Computed values

We ran r2SCAN meta-GGA on FeIrPdRh (P4mm, No. 99) and found that its number of electrons in occupied 4d states per Pd atom is 9.3 and its centroid of the occupied Pd 4d PDOS (EF = 0) is -3.22 eV.
We ran r2SCAN meta-GGA on BaAl4Sb2O12 (I4/m) and found that its frequency of the highest phonon mode is 850 cm⁻¹, its maximum ωLO(Γ) is 844 cm⁻¹, its first moment of the normalized phonon density of states is 440 cm⁻¹, its Debye temperature θD from the average phonon frequency is 843 K, its maximum phonon gap is 0 cm⁻¹ and its E_ZPE is 81.8 meV/atom.
We ran r2SCAN meta-GGA on Ca2CuNi2 (Immm) and found that its resistivity ρ at 300 K is 14.8 μΩ-cm.
When Hf3Mg (I4/mmm, No. 139) is calculated with r2SCAN meta-GGA, the number of electrons in occupied 5d states per Hf atom is 3.2 and the centroid of the occupied Hf 5d PDOS (EF = 0) is -1.36 eV.
When the (101) face of Ga2O6Sr3 (I4/mmm, No. 139) is calculated with r2SCAN meta-GGA, the surface energy is 0.93 J m-2.
When AuGa4Te7 (Pmn2_1, No. 31) is calculated with r²SCAN+rVV10, the centroid of the occupied Te 5s PDOS (EF = 0) is -11.11 eV, the number of electrons in occupied 5p states per Te atom is 4.2 and the centroid of the occupied Te 5p PDOS (EF = 0) is -2.66 eV.
We ran r²SCAN+rVV10 on Br6Cu2SnTl2 (C2/m, No. 12) and found that its E_hull is 98 meV/atom, its cohesive energy of the solid is 2.94 eV per atom, its mass density is 5.51 g/cm3 and its ΔHf (incl. SOC) is -0.599 eV per atom.
When AlPd2Y6 (Immm, No. 71) is calculated with r2SCAN meta-GGA, the calculated energy band gap is 0.00 eV.
When Na on Ag's site in Ag2SO3 (P21/c) (site 4e at 0.07 0.02 0.2) is calculated with HSE06 hybrid DFT (remark: further charges may be stable), the (0/2-) CTL above the VBM is 3.06 eV and the (0/2-) CTL below the CBM is 0.45 eV.
When HfAuZn2 (F-43m) is calculated with r2SCAN meta-GGA, the closest Au–Zn contact distance is 2.79 Å, the closest Hf–Au contact distance is 2.79 Å and the closest Hf–Zn contact distance is 2.79 Å.
We ran r2SCAN meta-GGA on AsO5Sb (P2_12_12_1, No. 19) (T/K = 300) and found that its single-grain lattice thermal conductivity κl (a axis, 100 nm grain) is 5.7 W m-1 K-1, its lattice thermal conductivity along the b axis within a single 100 nm grain is 2.3 W m-1 K-1 and its lattice contribution to the thermal conductivity along c within one grain of size 100 nm is 3.0 W m-1 K-1.
When C17H10N5O8S4 (P-1, No. 2) is calculated with rMS-RPBEl, the calculated energy band gap is 0.77 eV.
We ran HSE06 hybrid DFT on calcium metaborate(I) and found that its calculated smallest direct gap is 7.29 eV.
We ran r2SCAN meta-GGA on Ga3YZn4 (P4/mmm, No. 123) and found that its mean atoms-in-molecules (AIM) charge on Y is 1.67 e, its mean atoms-in-molecules (AIM) charge on Zn is -0.02 e and its mean atoms-in-molecules (AIM) charge on Ga is -0.54 e.
When the Au(001)/baddeleyite-structured ZrO2(−111) interface is calculated with r²SCAN+rVV10, the equilibrium interface separation deq is 1.95 Å.
When CuGa4Rh3Y2 (P-4m2, No. 115) is calculated with r2SCAN meta-GGA, the absorption cross section per unit volume of a small sphere in water from 400 to 700 nm is 21 μm²/μm³ and the absorption cross section per unit volume of a small sphere in water from 700 to 1350 nm is 4.8 μm²/μm³.
We ran r2SCAN meta-GGA on ZnSnF6 (zinc hexafluorostannate) (Fm-3m, No. 225) and found that its me* (DOS) is 0.46 m_0, its effective DOS Nc (T = 300 K) is 7.9e+18 cm^-3, its hole effective mass is 1.5 m_0, its hole density-of-states effective mass is 9.1 m_0, its valence band effective density of states Nv at room temperature is 6.9e+20 cm^-3 and its E(VB) − E(VB−1) is 0.00 eV.
When Au2BiSb3 (R-3, No. 148) is calculated with r²SCAN+rVV10, the real part of the dielectric constant at a wavelength of 633 nm is -6.4 and the Im(ε) at 633 nm is 34.
When a Zn monovacancy in Mg3Se4Zn (P-43m, No. 215) is calculated with r²SCAN+rVV10 with HSE06 band edges, the E_ZPL (electron capture, initial charge -1) is 1.41 eV, the lattice reorganization energy λ (e⁻ capture, initial q = -1) is 0.52 eV, the average phonon energy for electron capture in charge state -1 is 30 meV, the Huang–Rhys factor (lower bound) for electron capture in the -1 charge state is 17.6, the classical barrier height Eb for radiationless electron capture at defect charge -1 is 0.38 eV and the luminescence band maximum for radiative capture of an electron by the defect with charge -1 is 0.89 eV.
We ran r2SCAN meta-GGA on Hf2Sc5Zr4 (C2/m, No. 12) and found that its lightness in the CIE L*a*b* color space is 78, its color coordinate a* is 0.00, its b* value is 0.00 and its CIELAB chroma C* is 1.
We ran r²SCAN+rVV10 on CuLaSe2 (P2_1/c, No. 14) and found that its me* (4° from a*) is 0.25 m_0, its effective mass of electrons along the crystallographic b axis is 0.30 m_0 and its me* at 4° from c is 0.50 m_0.
We ran r²SCAN+rVV10 on Ni3N(11-21) on an YCu5(10-10) substrate and found that its work per unit area to separate the interface into two free surfaces is 3.63 J m-2, its minimum interfacial distance is 2.27 Å and its ΔΦ (Ni3N relative to YCu5) is 1.60 eV.
When Fe4V (I4/m, No. 87) is calculated with r2SCAN meta-GGA, the D(EF) is 0.43 per eV per atom.
We ran r²SCAN+rVV10 on AtClSn (Pnma, No. 62) and found that its closest Sn–Cl contact distance is 2.61 Å and its closest Sn–At contact distance is 3.15 Å.